Computed values

r²SCAN gives tetragonal intermetallic Zr<sub>2</sub>Cd (I4/mmm) a CIELAB lightness L* of 79, an a* coordinate in CIELAB color space of 3, a CIELAB b* (+ yellow, − blue) of -2 and a chroma C* of 4. r²SCAN gives rhombohedral intermetallic CaAu<sub>4</sub>ZnGa<sub>2</sub> (R-3m) a CIELAB lightness L* of 86, an a* coordinate in CIELAB color space of 5, a CIELAB b* (+ yellow, − blue) of 3 and a chroma C* of 6. r²SCAN gives V4AlC3 MAX phase (P63/mmc) a CIELAB lightness L* of 78, an a* coordinate in CIELAB color space of 1, a CIELAB b* (+ yellow, − blue) of 2 and a chroma C* of 2. r²SCAN gives tetragonal intermetallic Sc<sub>2</sub>InGa<sub>2</sub> (P4/mbm) a CIELAB lightness L* of 76, an a* coordinate in CIELAB color space of -2, a CIELAB b* (+ yellow, − blue) of -1 and a chroma C* of 2. r2SCAN+rVV10 predicts that rhombohedral silver cobalt telluride AgCoTe<sub>2</sub> (R-3m) has a CIELAB lightness L* of 69, an a* coordinate in CIELAB color space of 6, a CIELAB b* (+ yellow, − blue) of 1 and a chroma C* of 6. r²SCAN predicts that Ca5Pt2In (I4/mcm) has a CIELAB lightness L* of 80, an a* coordinate in CIELAB color space of 1, a CIELAB b* (+ yellow, − blue) of 4 and a chroma C* of 4. r²SCAN predicts that tetragonal intermetallic Ca<sub>3</sub>Pt<sub>2</sub>Au (P4/mmm) has a CIELAB lightness L* of 86, an a* coordinate in CIELAB color space of 1, a CIELAB b* (+ yellow, − blue) of 10 and a chroma C* of 10. r²SCAN gives monoclinic scandium hafnium sulfide ScHf<sub>3</sub>S<sub>6</sub> (C2/m) a CIELAB lightness L* of 46, an a* coordinate in CIELAB color space of 15, a CIELAB b* (+ yellow, − blue) of -10 and a chroma C* of 18. r²SCAN predicts that monoclinic barium bismuth oxide BaBiO<sub>3</sub> (C2/m) has a CIELAB lightness L* of 48, an a* coordinate in CIELAB color space of 15, a CIELAB b* (+ yellow, − blue) of 11 and a chroma C* of 18. r²SCAN predicts that hexagonal intermetallic Nb<sub>5</sub>CuSn<sub>3</sub> (P6<sub>3</sub>/mcm) has a CIELAB lightness L* of 76, an a* coordinate in CIELAB color space of 1, a CIELAB b* (+ yellow, − blue) of 5 and a chroma C* of 5. r²SCAN gives hexagonal intermetallic U<sub>2</sub>PtAl<sub>3</sub> (P6<sub>3</sub>/mmc) a CIELAB lightness L* of 80, an a* coordinate in CIELAB color space of 2, a CIELAB b* (+ yellow, − blue) of 3 and a chroma C* of 3. r2SCAN+rVV10 gives monoclinic La<sub>6</sub>As<sub>5</sub>Se (C2/m) a CIELAB lightness L* of 63, an a* coordinate in CIELAB color space of 2, a CIELAB b* (+ yellow, − blue) of 2 and a chroma C* of 3. r²SCAN gives In7Sn3Bi2 (P2/m) a CIELAB lightness L* of 93, an a* coordinate in CIELAB color space of 0.00, a CIELAB b* (+ yellow, − blue) of 0.00 and a chroma C* of 1. r²SCAN gives Zr2Pd2Zn3 (C2/m) a CIELAB lightness L* of 78, an a* coordinate in CIELAB color space of 0.00, a CIELAB b* (+ yellow, − blue) of 3 and a chroma C* of 3. r²SCAN gives orthorhombic intermetallic Ca<sub>2</sub>Au<sub>8</sub>Zn<sub>3</sub>Ga (C222) a CIELAB lightness L* of 87, an a* coordinate in CIELAB color space of -1, a CIELAB b* (+ yellow, − blue) of 6 and a chroma C* of 6. r²SCAN predicts that Ti2Mo2Ni (I4/mmm) has a CIELAB lightness L* of 82, an a* coordinate in CIELAB color space of 2, a CIELAB b* (+ yellow, − blue) of 1 and a chroma C* of 2. r²SCAN gives hexagonal intermetallic CuIn (P6/mmm) a CIELAB lightness L* of 87, an a* coordinate in CIELAB color space of 1, a CIELAB b* (+ yellow, − blue) of -3 and a chroma C* of 3. r2SCAN+rVV10 gives monoclinic barium silver arsenide Ba<sub>3</sub>Ag<sub>2</sub>As<sub>4</sub> (C2/m) a CIELAB lightness L* of 67, an a* coordinate in CIELAB color space of 0.00, a CIELAB b* (+ yellow, − blue) of -2 and a chroma C* of 2. r²SCAN gives Mg2Zr3Au3 (P63/mcm) a CIELAB lightness L* of 83, an a* coordinate in CIELAB color space of 0.00, a CIELAB b* (+ yellow, − blue) of 10 and a chroma C* of 10. r²SCAN predicts that tetragonal intermetallic Ba<sub>2</sub>Au<sub>4</sub>ZnGa<sub>3</sub> (P-4m2) has a CIELAB lightness L* of 85, an a* coordinate in CIELAB color space of 0.00, a CIELAB b* (+ yellow, − blue) of 1 and a chroma C* of 1.